First-principles data

compound & space group & system & functional & remark & result \\
\hline
GdAl0.875V0.125O3 & Pnma, orthorhombic & random solid solution & hybrid DFT (HSE06) & - & calculated band gap 3.12 eV \\
SrLaCuOsO6 & P1 & - & r2SCAN+U & - & energy above the convex hull 16 meV atom⁻¹; theoretical density 7.69 g cm⁻³; E_form (SOC) -2.278 eV atom⁻¹ \\
hexagonal NiSb(10-10)/rhombohedral LaAlO3(11-20) & - & - & r2SCAN+rVV10 & this method failed a lab check: work of separation & ideal work of separation 0.70 J m⁻² \\
CsTl2NbS4 & I-42m, tetragonal & - & r2SCAN+rVV10 shifted to the HSE06 gap & - & threshold energy for direct absorption of 1 per micrometer 3.22 eV; calculated E_onset − Eg 0.05 eV; threshold energy for direct absorption of 10 per micrometer 3.45 eV; α_direct at λ = 589 nm 0.00 per μm; theoretical maximum power conversion efficiency of a 0.5 μm thick solar cell from direct absorption 2.6 % \\
BaAs2P & C2/m, monoclinic & p-type conduction & r2SCAN+SOC & The undoped crystal's own electrons and holes change the coefficient by 10 μV/K or more up to 10¹⁸ per cm³ at 600 K and up to 10¹⁹ at 900 K, and the second set's often at heavier doping and lower temperature too. Those values, of which some even have their sign reversed, hang on the gap, and on giving electrons and holes the same relaxation time. r2SCAN usually makes a gap too narrow. HSE06 gives these bands a gap of 0.91 eV & thermopower at 600 K for a doping level of 1e+18 cm⁻³ 542 μV K⁻¹; thermopower at 600 K for a doping level of 1e+19 cm⁻³ 385 μV K⁻¹; thermopower at 600 K for a doping level of 1e+20 cm⁻³ 200 μV K⁻¹; thermopower at 600 K for a doping level of 1e+21 cm⁻³ 85 μV K⁻¹ \\
hexagonal Zn(0001)/cubic BeS(110), coincidence cell 3 & - & - & r2SCAN+rVV10 & this method failed a lab check: work of separation & ideal work of separation 0.300 J m⁻² \\
ordered Cd0.5Zn0.5Te0.25Se0.75 & C2, monoclinic & - & DFT (r2SCAN) & - & NLO coefficient d_powder 29.1 pm/V; largest nonlinear optical coefficient d with fundamental and second harmonic polarised in the same direction 42.9 pm/V; Miller's ratio 0.145 pm/V \\
SrBi2O4 & C2/m, monoclinic & - & RS-DDH+SOC & - & calculated band gap 4.07 eV \\
ZnIn2CrO6 & P1 & at 300 K & r2SCAN+U & - & cutoff frequency for 50% of the phonon heat transport 54 cm-1; cutoff frequency for 90% of the phonon heat transport 142 cm-1 \\
KZnAs & P63/mmc & holes & HSE06+SOC & - & thermopower at 600 K for a doping level of 1e+18 cm⁻³ 514 μV K⁻¹; thermopower at 600 K for a doping level of 1e+19 cm⁻³ 322 μV K⁻¹; thermopower at 600 K for a doping level of 1e+20 cm⁻³ 170 μV K⁻¹; thermopower at 600 K for a doping level of 1e+21 cm⁻³ 75 μV K⁻¹ \\
Dy3S4 & I-43d, cubic & - & hybrid DFT (HSE06) & 4f levels left out & calculated band gap 0.00 eV \\
Mg2Co3Ga & P63/mmc, hexagonal & - & DFT (r2SCAN) & - & σ_abs/V for a small spherical nanoparticle in water at λ = 400–700 nm 19 μm²/μm³; σ_abs/V for a small spherical nanoparticle in water at λ = 700–1350 nm 4.4 μm²/μm³ \\